## GaNiSb (F-43m, #216), 121Sb Mössbauer spectroscopy
r2SCAN results
isomer shift against InSb (Sb): 0.37 mm/s
quadrupole coupling (Sb): 0.00 mm/s

## Sc5Si3 on Si(001), with segregated Ir
r2SCAN with HSE06 band edges results
remark: this method failed its lab check
electron barrier: 0.25 eV
hole barrier: 0.86 eV

## Mg2Ir2In (P4/mbm)
r2SCAN results
nearest neighbours (Ir–Ir): 2.49 Å
nearest neighbours (Ir–In): 2.61 Å
nearest neighbours (Mg–Ir): 2.82 Å

## Fe2Pd8Pt (Immm)
r2SCAN results
states at the Fermi level: 0.53 per eV per atom

## C10H12FeN6O2PdS4 (P-1)
HSE06 results
electronic permittivity: 3.54
refractive index: 1.88
birefringence: 0.400
reflectance below the gap: 0.093
electronic polarisability: 48.0 Å³ per formula unit

## ScCmO3 (Pnma, #62)
r2SCAN results
sizes of spin moments (with spin-orbit coupling, Cm): 6.17 μB

## TaRu4Au (F-43m)
MACE-MPA-0 (machine-learned potential) results
lowest optical phonon at the zone centre (negative if imaginary): -70.32 cm⁻¹

## GaInSSe3Zn (P1, #1), conduction electrons
r2SCAN + SOC results
highest power factor over relaxation time (300 K): 1.7 ×10¹⁰ W/(m K² s)
highest power factor over relaxation time (600 K): 4.7 ×10¹⁰ W/(m K² s)
highest power factor over relaxation time (900 K): 11 ×10¹⁰ W/(m K² s)

## F7OTeV (Cm, #8)
r2SCAN+rVV10 results
volume: 14.8 Å³ per atom

## GeMgZn (P63/mmc, #194)
r2SCAN results
formation energy: -0.07 eV per atom

## I-42d CuInS2(110)/P21/m HfSe3(001) heterostructure
r2SCAN+rVV10 with HSE06 band edges results
valence offset (film less substrate): -0.33 eV
conduction offset (film less substrate): 0.04 eV

## C2CeRu (Amm2, #38)
r2SCAN results
shear modulus: 56 GPa
Young's modulus: 151 GPa

## NdBN2 (R-3c)
r2SCAN results
volume: 12.3 Å³ per atom

## SrAg2Se2 (P-3m1), on the lattice of SrAg2S2
SevenNet-0 (machine-learned potential) results
remark: without LO-TO splitting
highest zone-center phonon: 176 cm⁻¹

## K2Pa2S5 (Cmce, #64)
HSE06 results
calculated least direct gap: 0.77 eV

## K2CoCr4O14·2H2O (P-1, #2)
r2SCAN+U results
magnetic moment: 0.11 μB per atom

## S8SbTa3 (P63mc, #186)
r2SCAN results
mean Bader charge (Ta): 2.08 e
mean Bader charge (Sb): 1.38 e
mean Bader charge (S): -0.95 e

## Tm2Mo2O7 (P1)
r2SCAN+U, quasi-harmonic to first order results
mean linear thermal expansion at 300 K by r2SCAN+U: 3.0 10⁻⁶/K
mean linear thermal expansion from 300 to 1000 K by r2SCAN+U: 4.1 10⁻⁶/K
mean Grüneisen parameter at 300 K by r2SCAN+U: 0.52
thermal pressure coefficient at 300 K by r2SCAN+U: 1.38 MPa/K

## PdPt3Ti2 (Cmmm, #65)
r2SCAN results
elastic constant (C44): 110 GPa
elastic constant (C55): 123 GPa
elastic constant (C66): 111 GPa

## K3P (P63/mmc)
GW (G0W0@r2SCAN) results
calculated least direct gap: 1.16 eV
quasiparticle weight at valence top: 0.67
quasiparticle weight at conduction bottom: 0.75

## CuHo2KSe4 (Cmcm, #63)
r2SCAN+rVV10 results
elastic constant (C11): 113 GPa
elastic constant (C12): 33.7 GPa
elastic constant (C13): 26.1 GPa
elastic constant (C22): 77.0 GPa
elastic constant (C23): 37.5 GPa
elastic constant (C33): 97.5 GPa

## AgBa3O6Sb (R-3c, #167)
r2SCAN shifted to the HSE06 gap results
onset of direct absorption at 1 per μm: 4.53 eV
calculated onset above band gap: 0.97 eV
onset of direct absorption at 10 per μm: 5.09 eV
direct absorption at 589 nm: 0.00 per μm
efficiency of an ideal solar cell 0.5 μm thick by direct absorption: 0.0 %

## BeSb2Si (I-42d, #122)
r2SCAN+rVV10 results
volume: 24.3 Å³ per atom

## O8RbV2W (C2/m, #12)
r2SCAN+U results
formation energy: -2.33 eV per atom

## Br8PmTa (P-1, #2)
r2SCAN results
density: 4.41 g/cm³
energy above competing phases: 5 meV/atom

## ZrHf2SSe5 (P3m1)
r2SCAN+rVV10 results
remark: without LO-TO splitting
highest zone-center phonon: 319 cm⁻¹

## Ba2Mg12Zn5 (R-3m)
r2SCAN results
absorption of a small sphere in water (400 to 700 nm): 13 μm²/μm³
absorption of a small sphere in water (700 to 1350 nm): 3.1 μm²/μm³

## GaTe/GeH heterobilayer
r2SCAN+rVV10 results
binding energy: 8.08 meV/Å²
spacing: 2.83 Å
interface dipole: -0.0257 eV

## Fm-3m Ni(110)/F-43m CdSe(110) stack
r2SCAN+rVV10 results
remark: this method failed a lab check: work of separation
work of separation: 1.93 J/m²

## CdSeSnTe, nanosheet
LDA results
remark: doubtful
electron affinity: 4.57 eV

## F6MnRa2 (P-3m1, #164)
HSE06 results
calculated band gap: 5.40 eV

## CrRuAs2 (Pmn21)
r2SCAN + SOC results
magnetic anisotropy constant: 0.50 MJ/m³
magnetic anisotropy energy: 0.20 meV per magnetic atom
magnetic anisotropy field: 2.5 T
magnetic hardness parameter: 1.55
bound on the energy product: 52 kJ/m³
spin magnetisation: 0.51 T